DFT results

## Ba2CuO2F2 in I4/mmm, at 2 GPa
r²SCAN results
computed energy gap: 0.00 eV

## Sn₃Rh₂CoMg₃ in #189
r2SCAN + spin-orbit coupling results
orbital moment μL of Rh for spins parallel to the c axis: 0.004 μ_B
μ_orb of Co (spins ∥ a): 0.055 μ_B
μ_orb of Rh (spins ∥ a): 0.003 μ_B

## MgBa₂Te₂Cl₂ in #139
HSE results
computed minimum direct energy gap: 2.599 eV

## In₂Ag₂Te₃S in #5, electrons in the conduction band
HSE06 + spin-orbit coupling results
300 K Seebeck coefficient when doped to 1e+18 carriers per cubic centimeter: -208 μV/K
300 K Seebeck coefficient when doped to 1e+19 carriers per cubic centimeter: -72 μV/K
300 K Seebeck coefficient when doped to 1e+20 carriers per cubic centimeter: -21 μV/K

## Zr2VCo2 in Immm
r²SCAN results
plasma energy ħω_p: 3.57 eV
root-mean-square Fermi velocity: 2.92 ×10⁵ m/s
figure of merit ρ0λ: 12.1 ×10⁻¹⁶ Ω m²
minimum plasma energy ħω_p: 3.27 eV
largest intraband plasma frequency: 3.88 eV
ρλ product along the best axis: 10.7 ×10⁻¹⁶ Ω m²

## NaK₂As in #194
r2SCAN+rVV10 results
computed direct gap Eg^dir: 0.62 eV

## C15 NbCo2 in Fd-3m, Nb 3d core level, reference: niobium, in space group 229
r²SCAN results
binding energy EB (EF = 0): 202.86 eV
core-level shift: 0.56 eV
initial-state component of the XPS chemical shift: 0.63 eV
screening contribution to ΔEB: -0.07 eV

## anatase TiO₂ in #141, defect pair of Y incorporated on the Ti sublattice and Mg incorporated on the Ti sublattice
HSE results
remark: the host may rearrange around Mg_Ti–Y_Ti(+1); a lower state of Mg_Ti–Y_Ti(+1) may be missing; shallow levels aren't counted
most positive stable charge state: 1 e

## Ni₅Ge₂ in #66
r²SCAN results
⟨V_Bader⟩(Ni): 10.9 Å³
⟨V_Bader⟩(Ge): 13.1 Å³

## ScHf2N3 in P-3m1
r2SCAN+SOC results
N(E) within ~0.2 eV of EF: 0.247 states/eV per atom

## C₇H₁₀F₆O₄ in #15
r2SCAN+rVV10 results
V/N: 9.1 Å^3/atom

## Al₂SrBa₂P₄ in #12
r2SCAN and r2SCAN+rVV10 results
wavenumber of the highest-lying longitudinal polar phonon: 457 cm^-1

## LuPdGa2 in Cmcm, (112) surface
r2SCAN+rVV10 results
workfunction: 4.20 eV

## NdTa3O9 in P21/m
r²SCAN results
elastic stiffness C44: 65.7 GPa
elastic stiffness C55: 116 GPa
elastic stiffness C66: 87.5 GPa
elastic stiffness C15: -0.4 GPa
elastic stiffness C25: 13.5 GPa
elastic stiffness C35: -0.3 GPa

## Sn4Ge7C in P3m1
HSE results
computed energy gap: 0.00 eV

## CaB₂S₄ in #66, electrons in the conduction band
HSE06 + spin-orbit coupling results
300 K Seebeck coefficient when doped to 1e+18 carriers per cubic centimeter: -425 μV/K
300 K Seebeck coefficient when doped to 1e+19 carriers per cubic centimeter: -233 μV/K
300 K Seebeck coefficient when doped to 1e+20 carriers per cubic centimeter: -79 μV/K

## Rb2CrF6 in Fm-3m
r2SCAN+U and HSE06 results
static dielectric constant κ: 5.2

## Mg2TiIn4 in I4/mmm
r²SCAN results
interband ε2 averaged over 800–2500 nm: 27

## RbAuSe₂O₈ in #12
r²SCAN results
⟨V_Bader⟩(Rb): 26.6 Å³
⟨V_Bader⟩(Au): 17.9 Å³
⟨V_Bader⟩(Se): 8.2 Å³
⟨V_Bader⟩(O): 15.9 Å³

## hexagonal TaB₂
r²SCAN results
αV/3 at 1000 K: 9.4 ppm/K
αV/3 at 1300 K: 9.6 ppm/K

## SnZn₃Sr₂Ge₄ in #115
r²SCAN results
principal EFG component Vzz at the Sr site: 0.70 ×10²¹ V/m²
EFG asymmetry parameter η at the Sr site: 0.53
magnitude of e²qQ/h at the Sr site: 5.13 MHz
highest zero-field quadrupole resonance frequency of the Sr nuclei: 0.835 MHz
principal EFG component Vzz at the Sn site: -14.3 ×10²¹ V/m²
EFG asymmetry parameter η at the Sn site: 0.00

## SrBaSeSO₈ in #156, biaxially strained by +1% in the (101̄0) plane
r²SCAN results
lowest ω_opt(Γ) (< 0 if imaginary): -63.66 cm^-1
one-third of the trace of the high-frequency dielectric tensor: 2.427
long-wavelength index of refraction (isotropic average): 1.558

## SnIn₄Mg₇ in #164
r²SCAN results
mean Bader charge on magnesium atoms: 1.00 e
mean Bader charge on indium atoms: -1.40 e
mean Bader charge on tin atoms: -1.40 e

## tetragonal LaOF
r²SCAN results
wavenumber of the highest-lying longitudinal polar phonon: 544 cm^-1